Simulation summary

CaNiIrGa2 [I-4m2] | DFT (r2SCAN) | Ca 3d PDOS at E$_{F}$ (states/eV/Ca atom): 0.36 | Ni 3d PDOS at E$_{F}$ (states/eV/Ni atom): 0.32 | Ir 5d PDOS at E$_{F}$ (states/eV/Ir atom): 0.47 | Ga 4s PDOS at E$_{F}$ (states/eV/Ga atom): 0.059 | Ga 4p PDOS at E$_{F}$ (states/eV/Ga atom): 0.34
Au$_{8}$Ir [#139] | DFT (r2SCAN) | Ir 5d PDOS at E$_{F}$ (states/eV/Ir atom): 1.74 | Au 5d PDOS at E$_{F}$ (states/eV/Au atom): 0.18
RuNbAs [#189] | DFT (r2SCAN) | Nb 4d PDOS at E$_{F}$ (states/eV/Nb atom): 1.29 | Ru 4d PDOS at E$_{F}$ (states/eV/Ru atom): 0.73 | As 4s PDOS at E$_{F}$ (states/eV/As atom): 0.031 | As 4p PDOS at E$_{F}$ (states/eV/As atom): 0.079
AgPt$_{2}$Ti$_{2}$ [#127] | DFT (r2SCAN) | Ti 3d PDOS at E$_{F}$ (states/eV/Ti atom): 1.10 | Pt 5d PDOS at E$_{F}$ (states/eV/Pt atom): 0.19 | Ag 4d PDOS at E$_{F}$ (states/eV/Ag atom): 0.055
SrAgAu [P-6m2] | DFT (r2SCAN) | Sr 4d PDOS at E$_{F}$ (states/eV/Sr atom): 0.36 | Ag 4d PDOS at E$_{F}$ (states/eV/Ag atom): 0.027 | Au 5d PDOS at E$_{F}$ (states/eV/Au atom): 0.037
Pt$_{2}$CaBa$_{2}$ [#127] | DFT (r2SCAN) | Ba 5d PDOS at E$_{F}$ (states/eV/Ba atom): 0.23 | Ca 3d PDOS at E$_{F}$ (states/eV/Ca atom): 0.19 | Pt 5d PDOS at E$_{F}$ (states/eV/Pt atom): 0.047
PtZrMg [#62] | DFT (r2SCAN) | Zr 4d PDOS at E$_{F}$ (states/eV/Zr atom): 1.21 | Pt 5d PDOS at E$_{F}$ (states/eV/Pt atom): 0.20
Rh$_{2}$YLa$_{2}$ [#127] | DFT (r2SCAN) | La 5d PDOS at E$_{F}$ (states/eV/La atom): 0.86 | La 4f PDOS at E$_{F}$ (states/eV/La atom): 0.10 | Y 4d PDOS at E$_{F}$ (states/eV/Y atom): 1.07 | Rh 4d PDOS at E$_{F}$ (states/eV/Rh atom): 0.32
Mg14CuSb [P-6m2] | DFT (r2SCAN) | Cu 3d PDOS at E$_{F}$ (states/eV/Cu atom): 0.074 | Sb 5s PDOS at E$_{F}$ (states/eV/Sb atom): 0.018 | Sb 5p PDOS at E$_{F}$ (states/eV/Sb atom): 0.49
CrMo$_{7}$ [#166] | DFT (r2SCAN) | Mo 4d PDOS at E$_{F}$ (states/eV/Mo atom): 0.32 | Cr 3d PDOS at E$_{F}$ (states/eV/Cr atom): 0.53
Rh$_{6}$HfSc$_{5}$ [#65] | DFT (r2SCAN) | Sc 3d PDOS at E$_{F}$ (states/eV/Sc atom): 0.34 | Hf 5d PDOS at E$_{F}$ (states/eV/Hf atom): 0.43 | Rh 4d PDOS at E$_{F}$ (states/eV/Rh atom): 0.44
RhNiTa$_{2}$ [#99] | DFT (r2SCAN) | Ta 5d PDOS at E$_{F}$ (states/eV/Ta atom): 0.39 | Ni 3d PDOS at E$_{F}$ (states/eV/Ni atom): 0.29 | Rh 4d PDOS at E$_{F}$ (states/eV/Rh atom): 0.44